GeSbSe3 in #148 was studied in optPBE-vdW, where its lowest Γ-point phonon frequency excluding acoustic modes (imaginary reported as negative) equals 36.49 cm-1.
Within LDA, Ta2Sn2SSe7 in #156 (-1.6% isotropic strain within the (0001) plane) is found to have a density of electronic states g(E) within roughly 0.4 eV on either side of the Fermi level of 0.343 states/eV per atom.
Within r2SCAN+U, Cr2O3F in Imma is found to have a number of electrons in occupied 3d states per Cr atom of 4.0, a chromium 3d band centre (filled states only, Fermi level at zero) of -3.49 eV, a number of electrons in occupied 2p states per O atom of 4.9, an oxygen 2p band centre (filled states only, Fermi level at zero) of -4.07 eV, a number of electrons in occupied 2p states per F atom of 5.6 and a fluorine 2p band centre (filled states only, Fermi level at zero) of -6.67 eV.
Within r2SCAN, OsPr2LiO6 in #14 (at T = 600 K) is found to have a lattice heat conductivity of 2.0 W/(m K), a kL (no isotope scattering) of 2.0 W/(m K), a lattice thermal conductivity of a polycrystal with 100 nm grains of 1.7 W/(m K), a lattice component of thermal diffusivity of 0.64 mm²/s, a CV per unit volume of 3.16 MJ/(m³ K) and a mode-heat-capacity-weighted average anharmonic linewidth as a percentage of frequency of 7.8.
Nb2Cr3Fe in R-3m was studied in r2SCAN, where its net spin moment equals 0.00 Bohr magnetons per atom.
Within r2SCAN, RhSbS3 in Pnma (remark: without LO-TO splitting) is found to have a highest phonon wavenumber at q = 0 (without LO–TO splitting) of 363 cm-1.
GaNiLa2 in #160 was studied in MACE-MPA-0 (machine-learned potential) (remark: doubtful: it relaxed to a cell whose proportions differ from the given one's by over 8%), where its bulk modulus K equals 45 GPa.
beta-BiF3 was studied in r2SCAN, where its NN Bi–F separation equals 2.27 Å.